Task: estimate the r²SCAN with HSE06 band edges result for V3Rh on InAlAs2(001) (remark: this method failed its lab check).
Answer: p-type SBH 0.78 eV

Task: estimate the r²SCAN with HSE06 band edges result for the amorphous SiO₂–Re₃Be interface (remark: a learned potential made the glass; doubtful).
Answer: p-type SBH 5.09 eV

Q: What does r²SCAN with hybrid band edges give for 4H-SiC with an amorphous Sr₀.₇Dy₀.₃O₁.₁₅ overlayer (remark: a learned potential made the glass; 4f levels left out)?
A: The valence-band offset (4H-SiC minus Sr₀.₇Dy₀.₃O₁.₁₅) is 1.929 eV.

Task: estimate the r²SCAN with hybrid band edges result for GaN with an amorphous Y₀.₆Al₀.₄O₁.₂₉N₀.₁₄ overlayer (remark: a learned potential made the glass).
Answer: valence-band offset (GaN minus Y₀.₆Al₀.₄O₁.₂₉N₀.₁₄) 0.212 eV

Task: estimate the r²SCAN with HSE06 band edges result for the amorphous Al₂O₃–crystalline Re interface, with 2 O/nm² at the interface (remark: a learned potential made the glass; doubtful).
Answer: p-type SBH 3.95 eV

Task: estimate the r²SCAN with hybrid band edges result for GaN with an amorphous P₀.₈Ta₀.₂O₂.₅ overlayer (remark: a learned potential made the glass).
Answer: valence-band offset (GaN minus P₀.₈Ta₀.₂O₂.₅) 0.861 eV

Q: What does r²SCAN with HSE06 band edges give for the amorphous Al₂O₃–crystalline IrTc interface, with 4.5 O/nm² at the interface (remark: a learned potential made the glass; doubtful)?
A: The p-type SBH is 3.199 eV.

Q: What does r²SCAN with HSE06 band edges give for the amorphous ZrO₂–crystalline TaTc interface, with 2 O/nm² at the interface (remark: a learned potential made the glass; doubtful)?
A: The p-type SBH is 3.977 eV.

Q: What does r²SCAN with HSE06 band edges give for Pt3Re on amorphous Al2O3 (remark: a learned potential made the glass; doubtful)?
A: The p-type SBH is 3.111 eV.